First-principles data

formula, system, theory, remark, binding energy of the complex for (Al(Si)-S(O))^3+ from Al(Si)^+ + S(O)^2+ (positive = bound) [eV]
alpha-quartz silica, S(O)-Al(Si) associate, PBE0, Al_Si–S_O(+3) may not be converged; S_O(+2) may not be converged; the host may rearrange around S_O(+2), 4.04